* V4Ge2C (space group Pbam): r2SCAN meta-GGA E_above_hull 47 meV/atom, cohesion energy 5.33 eV atom⁻¹, electronic density of states at the Fermi level N(E_F) 0.59 per eV per atom, bare Sommerfeld coefficient 9.66 mJ/(mol K²), mass density 6.69 g/cc
* bismuth cobalt osmium oxide BiCoOsO6 (space group P312, trigonal): r2SCAN+U E_above_hull 53 meV/atom, electronic density of states at the Fermi level N(E_F) 0.44 per eV per atom, bare Sommerfeld coefficient 9.27 mJ/(mol K²), mass density 8.51 g/cc, energy of formation including the spin-orbit interaction -1.191 eV atom⁻¹
* zirconium manganese aluminum boride Zr2Mn5AlB2 (space group P4/mbm, tetragonal): r2SCAN meta-GGA E_above_hull 102 meV/atom, cohesion energy 4.70 eV atom⁻¹, electronic density of states at the Fermi level N(E_F) 0.53 per eV per atom, bare Sommerfeld coefficient 12.4 mJ/(mol K²), mass density 6.56 g/cc
* Sc5SbAs4 (space group I4/m, tetragonal): r2SCAN meta-GGA E_above_hull 28 meV/atom, cohesion energy 4.89 eV atom⁻¹, electronic density of states at the Fermi level N(E_F) 0.12 per eV per atom, bare Sommerfeld coefficient 2.8 mJ/(mol K²), mass density 4.99 g/cc, energy of formation including the spin-orbit interaction -1.472 eV atom⁻¹
* Li3Mg2PdO6 (space group C2/m): r2SCAN meta-GGA E_above_hull 38 meV/atom, cohesion energy 4.37 eV atom⁻¹, electronic density of states at the Fermi level N(E_F) 0.33 per eV per atom, bare Sommerfeld coefficient 9.4 mJ/(mol K²), mass density 4.14 g/cc
* lanthanum palladium gold antimonide La2Pd4AuSb3 (space group P-4m2, tetragonal): r2SCAN meta-GGA E_above_hull 9 meV/atom, cohesion energy 4.45 eV atom⁻¹, electronic density of states at the Fermi level N(E_F) 0.36 per eV per atom, bare Sommerfeld coefficient 8.4 mJ/(mol K²), mass density 9.40 g/cc, energy of formation including the spin-orbit interaction -0.910 eV atom⁻¹
* HfFe5P3 (space group P21/m): r2SCAN meta-GGA E_above_hull 5 meV/atom, cohesion energy 4.99 eV atom⁻¹, electronic density of states at the Fermi level N(E_F) 0.40 per eV per atom, bare Sommerfeld coefficient 8.55 mJ/(mol K²), mass density 8.53 g/cc, energy of formation including the spin-orbit interaction -0.566 eV atom⁻¹
* Y5Sc3 intermetallic (space group Cmmm, orthorhombic): r2SCAN meta-GGA E_above_hull 86 meV/atom, cohesion energy 4.00 eV atom⁻¹, electronic density of states at the Fermi level N(E_F) 1.31 per eV per atom, bare Sommerfeld coefficient 24.64 mJ/(mol K²), mass density 3.92 g/cc
* indium rhodium oxide In2Rh2O7 (space group Fd-3m, cubic): r2SCAN meta-GGA E_above_hull 41 meV/atom, cohesion energy 4.55 eV atom⁻¹, electronic density of states at the Fermi level N(E_F) 0.38 per eV per atom, bare Sommerfeld coefficient 10.0 mJ/(mol K²), mass density 7.39 g/cc
* niobium nickel telluride NbNi2Te3 (space group P2_1/m, monoclinic): r2SCAN+rVV10 E_above_hull 0.0 meV/atom, cohesion energy 4.44 eV atom⁻¹, electronic density of states at the Fermi level N(E_F) 0.42 per eV per atom, bare Sommerfeld coefficient 5.94 mJ/(mol K²), mass density 7.20 g/cc, energy of formation including the spin-orbit interaction -0.415 eV atom⁻¹
* thallium silver gold telluride Tl2AgAuTe2 (space group P-6m2, hexagonal): r2SCAN+rVV10 E_above_hull 22 meV/atom, cohesion energy 2.99 eV atom⁻¹, electronic density of states at the Fermi level N(E_F) 0.012 per eV per atom, bare Sommerfeld coefficient 0.18 mJ/(mol K²), mass density 9.19 g/cc, energy of formation including the spin-orbit interaction -0.154 eV atom⁻¹
* La3YAl4 intermetallic (space group P4/mmm, tetragonal): r2SCAN meta-GGA E_above_hull 72 meV/atom, cohesion energy 4.18 eV atom⁻¹, electronic density of states at the Fermi level N(E_F) 0.29 per eV per atom, bare Sommerfeld coefficient 5.52 mJ/(mol K²), mass density 4.79 g/cc
* titanium molybdenum antimonide Ti8MoSb2 (space group Immm, orthorhombic): r2SCAN meta-GGA E_above_hull 77 meV/atom, cohesion energy 4.65 eV atom⁻¹, electronic density of states at the Fermi level N(E_F) 0.63 per eV per atom, bare Sommerfeld coefficient 16.4 mJ/(mol K²), mass density 6.10 g/cc, energy of formation including the spin-orbit interaction -0.268 eV atom⁻¹
* Ca3Rh2Zn (space group R-3c): r2SCAN meta-GGA E_above_hull 79 meV/atom, cohesion energy 3.46 eV atom⁻¹, electronic density of states at the Fermi level N(E_F) 0.39 per eV per atom, bare Sommerfeld coefficient 5.52 mJ/(mol K²), mass density 4.49 g/cc
* nickel protactinium oxide NiPa4O10 (space group P-1, triclinic): r2SCAN+U E_above_hull 130 meV/atom, electronic density of states at the Fermi level N(E_F) 0.55 per eV per atom, bare Sommerfeld coefficient 19.4 mJ/(mol K²), mass density 9.77 g/cc, energy of formation including the spin-orbit interaction -3.586 eV atom⁻¹
* Hf4IrCu3 intermetallic (space group Pmmm, orthorhombic): r2SCAN meta-GGA E_above_hull 69 meV/atom, cohesion energy 5.89 eV atom⁻¹, electronic density of states at the Fermi level N(E_F) 0.88 per eV per atom, bare Sommerfeld coefficient 16.64 mJ/(mol K²), mass density 13.48 g/cc, energy of formation including the spin-orbit interaction -0.360 eV atom⁻¹
* plutonium gold arsenide PuAuAs2 (space group P4/nmm, tetragonal): r2SCAN meta-GGA E_above_hull 0.0 meV/atom, cohesion energy 3.84 eV atom⁻¹, electronic density of states at the Fermi level N(E_F) 0.30 per eV per atom, bare Sommerfeld coefficient 2.88 mJ/(mol K²), mass density 11.93 g/cc, energy of formation including the spin-orbit interaction -0.736 eV atom⁻¹
* BiNi2Te3 (space group R-3m): r2SCAN+rVV10 E_above_hull 49 meV/atom, cohesion energy 3.49 eV atom⁻¹, electronic density of states at the Fermi level N(E_F) 0.46 per eV per atom, bare Sommerfeld coefficient 6.48 mJ/(mol K²), mass density 8.21 g/cc, energy of formation including the spin-orbit interaction -0.184 eV atom⁻¹
* strontium gallium germanide Sr2GaGe (space group P2_1/m, monoclinic): r2SCAN meta-GGA E_above_hull 26 meV/atom, cohesion energy 3.21 eV atom⁻¹, electronic density of states at the Fermi level N(E_F) 0.51 per eV per atom, bare Sommerfeld coefficient 4.80 mJ/(mol K²), mass density 4.42 g/cc
* Zr3Ru4Ga (space group P4/mmm): r2SCAN meta-GGA E_above_hull 27 meV/atom, cohesion energy 6.29 eV atom⁻¹, electronic density of states at the Fermi level N(E_F) 0.23 per eV per atom, bare Sommerfeld coefficient 4.40 mJ/(mol K²), mass density 9.47 g/cc
* Sc3ZrAl4 intermetallic (space group Pmma, orthorhombic): r2SCAN meta-GGA E_above_hull 33 meV/atom, cohesion energy 4.48 eV atom⁻¹, electronic density of states at the Fermi level N(E_F) 0.56 per eV per atom, bare Sommerfeld coefficient 10.64 mJ/(mol K²), mass density 3.60 g/cc
* yttrium nickel iridium germanide YNiIrGe2 (space group P4/nmm, tetragonal): r2SCAN meta-GGA E_above_hull 0.0 meV/atom, cohesion energy 5.54 eV atom⁻¹, electronic density of states at the Fermi level N(E_F) 0.34 per eV per atom, bare Sommerfeld coefficient 4.00 mJ/(mol K²), mass density 9.76 g/cc, energy of formation including the spin-orbit interaction -0.803 eV atom⁻¹
* Sc4GeC2Bi (space group P-6m2, hexagonal): r2SCAN meta-GGA E_above_hull 10 meV/atom, cohesion energy 5.46 eV atom⁻¹, electronic density of states at the Fermi level N(E_F) 0.33 per eV per atom, bare Sommerfeld coefficient 6.24 mJ/(mol K²), mass density 5.68 g/cc, energy of formation including the spin-orbit interaction -0.760 eV atom⁻¹
* La5Ga2Sn intermetallic (space group I4/mcm, tetragonal): r2SCAN meta-GGA E_above_hull 0.0 meV/atom, cohesion energy 4.23 eV atom⁻¹, electronic density of states at the Fermi level N(E_F) 0.63 per eV per atom, bare Sommerfeld coefficient 11.84 mJ/(mol K²), mass density 6.32 g/cc, energy of formation including the spin-orbit interaction -0.660 eV atom⁻¹
* barium gold indium germanide BaAuInGe2 (space group I4mm, tetragonal): r2SCAN meta-GGA E_above_hull 57 meV/atom, cohesion energy 3.61 eV atom⁻¹, electronic density of states at the Fermi level N(E_F) 0.32 per eV per atom, bare Sommerfeld coefficient 3.75 mJ/(mol K²), mass density 8.00 g/cc, energy of formation including the spin-orbit interaction -0.503 eV atom⁻¹
* Sr6Rh2Pt (space group P-31m): r2SCAN meta-GGA E_above_hull 62 meV/atom, cohesion energy 3.35 eV atom⁻¹, electronic density of states at the Fermi level N(E_F) 0.45 per eV per atom, bare Sommerfeld coefficient 9.45 mJ/(mol K²), mass density 4.73 g/cc, energy of formation including the spin-orbit interaction -0.296 eV atom⁻¹
* MgNi2Pt9 intermetallic (space group P4/mmm, tetragonal): r2SCAN meta-GGA E_above_hull 13 meV/atom, cohesion energy 5.45 eV atom⁻¹, electronic density of states at the Fermi level N(E_F) 1.04 per eV per atom, bare Sommerfeld coefficient 29.4 mJ/(mol K²), mass density 18.04 g/cc, energy of formation including the spin-orbit interaction -0.252 eV atom⁻¹
* sodium cerium zirconium telluride Na3CeZr2Te6 (space group C2/m, monoclinic): r2SCAN+rVV10 E_above_hull 41 meV/atom, cohesion energy 4.12 eV atom⁻¹, electronic density of states at the Fermi level N(E_F) 0.38 per eV per atom, bare Sommerfeld coefficient 10.8 mJ/(mol K²), mass density 5.39 g/cc, energy of formation including the spin-orbit interaction -1.215 eV atom⁻¹
* Ca2In6Ga (space group Cmmm): r2SCAN meta-GGA E_above_hull 132 meV/atom, cohesion energy 2.65 eV atom⁻¹, electronic density of states at the Fermi level N(E_F) 0.45 per eV per atom, bare Sommerfeld coefficient 9.54 mJ/(mol K²), mass density 5.94 g/cc
* AuHf4GeC2 (space group P-6m2, hexagonal): r2SCAN meta-GGA E_above_hull 57 meV/atom, cohesion energy 6.84 eV atom⁻¹, electronic density of states at the Fermi level N(E_F) 0.41 per eV per atom, bare Sommerfeld coefficient 7.68 mJ/(mol K²), mass density 12.98 g/cc, energy of formation including the spin-orbit interaction -0.852 eV atom⁻¹
* calcium platinum germanide CaPt4Ge12 (space group Im-3, cubic): r2SCAN meta-GGA E_above_hull 45 meV/atom, cohesion energy 4.52 eV atom⁻¹, electronic density of states at the Fermi level N(E_F) 0.47 per eV per atom, bare Sommerfeld coefficient 18.9 mJ/(mol K²), mass density 8.66 g/cc, energy of formation including the spin-orbit interaction -0.320 eV atom⁻¹
* Sr2Ir3AgGa4 (space group P-4m2): r2SCAN meta-GGA E_above_hull 58 meV/atom, cohesion energy 4.46 eV atom⁻¹, electronic density of states at the Fermi level N(E_F) 0.44 per eV per atom, bare Sommerfeld coefficient 10.4 mJ/(mol K²), mass density 9.68 g/cc, energy of formation including the spin-orbit interaction -0.525 eV atom⁻¹